Computed values

We ran r2SCAN meta-GGA on Os2Y2Ge2B (C2/m, no. 12) and found that its N(EF) with SOC is 0.34 per eV per atom.
When Mn3Tl2S6 (C2/m, no. 12) is calculated with r2SCAN meta-GGA, the N(EF) with SOC is 0.37 per eV per atom.
When Ba2Pt6GaAs (R-3m) is calculated with r2SCAN meta-GGA, the N(EF) with SOC is 0.44 per eV per atom.
We ran r2SCAN meta-GGA on NbTa10 (C2/m, no. 12) and found that its N(EF) with SOC is 1.27 per eV per atom and its SOC-corrected cohesive energy is 7.41 eV atom⁻¹.
We ran r2SCAN meta-GGA on Ir8Rh2Ta (C2/m, no. 12) and found that its N(EF) with SOC is 0.89 per eV per atom and its SOC-corrected cohesive energy is 6.52 eV atom⁻¹.
We ran r2SCAN meta-GGA on Sn5Co3La2 (Ibam, no. 72) and found that its N(EF) with SOC is 0.54 per eV per atom.
When SnSb3Se6 (P21/m, no. 11) is calculated with r2SCAN+rVV10, the N(EF) with SOC is 0.32 per eV per atom.
We ran r2SCAN+rVV10 on HgSnBi2 (Pmmn) and found that its N(EF) with SOC is 0.44 per eV per atom.
When PbHgNa2 (F-43m, no. 216) is calculated with r2SCAN meta-GGA, the N(EF) with SOC is 0.11 per eV per atom.
We ran r2SCAN meta-GGA on TiTa5C6 (C2/m) and found that its N(EF) with SOC is 0.31 per eV per atom and its SOC-corrected cohesive energy is 8.09 eV atom⁻¹.
We ran r2SCAN meta-GGA on Al5Ir2La (Immm, no. 71) and found that its N(EF) with SOC is 0.40 per eV per atom and its SOC-corrected cohesive energy is 5.18 eV atom⁻¹.
We ran r2SCAN meta-GGA on TlMg5Sc6 (Cmmm, no. 65) and found that its N(EF) with SOC is 0.79 per eV per atom.
We ran r2SCAN+rVV10 on TaCoTe4 (Pmn21, no. 31) and found that its N(EF) with SOC is 0.13 per eV per atom.
When Zr6Bi2P (P-62m) is calculated with r2SCAN meta-GGA, the N(EF) with SOC is 0.70 per eV per atom.
When SnTh3C (Cmcm, no. 63) is calculated with r2SCAN meta-GGA, the N(EF) with SOC is 0.74 per eV per atom.
When PuAg3I2Cl6 (C2/m, no. 12) is calculated with r2SCAN+rVV10, the N(EF) with SOC is 0.57 per eV per atom.
We ran r2SCAN+rVV10 on Zr2CuTe4 (Fd-3m, no. 227) and found that its N(EF) with SOC is 0.56 per eV per atom.
When Fe2RhPt (Pmmm) is calculated with r2SCAN meta-GGA, the N(EF) with SOC is 0.54 per eV per atom and the SOC-corrected cohesive energy is 5.16 eV atom⁻¹.
When Ti3PtSe6 (R-3, no. 148) is calculated with r2SCAN meta-GGA, the N(EF) with SOC is 0.34 per eV per atom.
When Sn7La3 (Cmmm, no. 65) is calculated with r2SCAN meta-GGA, the N(EF) with SOC is 0.45 per eV per atom.
We ran r2SCAN meta-GGA on Cu2HfY (P4/mmm, no. 123) and found that its N(EF) with SOC is 0.80 per eV per atom and its SOC-corrected cohesive energy is 4.63 eV atom⁻¹.
We ran r2SCAN+rVV10 on Sn3InSe6 (P21/m, no. 11) and found that its N(EF) with SOC is 0.11 per eV per atom.
We ran r2SCAN meta-GGA on BiPdY4 (P21/m, no. 11) and found that its N(EF) with SOC is 0.74 per eV per atom.
When NiLa2Sb2 (P63/mmc, no. 194) is calculated with r2SCAN+rVV10, the N(EF) with SOC is 0.16 per eV per atom.
We ran r2SCAN+rVV10 on AgSn2Sb2 (C2/m) and found that its N(EF) with SOC is 0.34 per eV per atom.
When Ir5Mg2B2P (P4/mbm, no. 127) is calculated with r2SCAN meta-GGA, the N(EF) with SOC is 0.26 per eV per atom and the SOC-corrected cohesive energy is 5.62 eV atom⁻¹.
We ran r2SCAN meta-GGA on TaZr3Sc3N8 (R-3m, no. 166) and found that its N(EF) with SOC is 0.15 per eV per atom and its SOC-corrected cohesive energy is 6.87 eV atom⁻¹.
When Al4PtRuY2 (Amm2, no. 38) is calculated with r2SCAN meta-GGA, the N(EF) with SOC is 0.54 per eV per atom and the SOC-corrected cohesive energy is 5.07 eV atom⁻¹.
We ran r2SCAN+rVV10 on AuGe5Te4 (Cm, no. 8) and found that its N(EF) with SOC is 0.23 per eV per atom.
We ran r2SCAN meta-GGA on In3Pd4Hf (I4/mmm, no. 139) and found that its N(EF) with SOC is 0.23 per eV per atom.
When AuCo2Ge4 (R-3m, no. 166) is calculated with r2SCAN meta-GGA, the N(EF) with SOC is 0.42 per eV per atom.
We ran r2SCAN meta-GGA on Pt3IrY2Si4 (P-4m2, no. 115) and found that its N(EF) with SOC is 0.38 per eV per atom and its SOC-corrected cohesive energy is 6.02 eV atom⁻¹.